Computed values

[r2SCAN+rVV10] Im-3m Li(110) on Pm-3m TmMg(110), fit 2: ideal work of separation = 1.41 J/m2, shortest distance across the interface = 2.90 Å, contact potential across the interface = -0.584 eV
[r2SCAN+rVV10] I4/m Ga2Te5(121) on F-43m ZnS(110): ideal work of separation = 0.439 J/m2, shortest distance across the interface = 2.34 Å, interface dipole Δ = -0.140 eV
[r2SCAN+rVV10] Ta(110) bonded to Mo2N(001) (remark: this method failed its lab check): ideal work of separation = 4.71 J/m2, work of adhesion (capped at twice the metal surface energy) = 4.71 J/m2, contact angle (CA) = 50 degrees
[r2SCAN+rVV10] Rb2Te(111) [Fm-3m]/La2SiO5(100) [P21/c]: ideal work of separation = 0.564 J/m2, shortest distance across the interface = 2.75 Å, interface dipole Δ = -0.760 eV
[r2SCAN+rVV10] R-3m PtCoO2(01-12) on P6/mmm VB2(10-11): ideal work of separation = 2.29 J/m2, shortest distance across the interface = 1.49 Å, contact potential across the interface = 0.22 eV
[r2SCAN+rVV10] NaCl(100) [Fm-3m]/Rb2PtS2(001) [Immm]: ideal work of separation = 0.207 J/m2, shortest distance across the interface = 3.10 Å, interface dipole Δ = 0.442 eV
[r2SCAN+rVV10] Sn(100) [I41/amd]/NdMg2(100) [Fd-3m]: ideal work of separation = 2.08 J/m2, shortest distance across the interface = 2.95 Å, contact potential across the interface = 0.971 eV
[r2SCAN+rVV10] Dy2O3(110) [Ia-3]/Cu3VS4(110) [P-43m]: ideal work of separation = 1.13 J/m2, shortest distance across the interface = 1.84 Å, interface dipole Δ = -1.35 eV